compound, functional, binding energy per unit area [meV/Å²], interlayer spacing [Å], interfacial dipole [eV]
MoSe2/PtO2 heterobilayer, r2SCAN+rVV10, 18.0, 3.05, -0.201
HfS2 on WSe2, r2SCAN+rVV10, 15.6, 3.47, 0.0659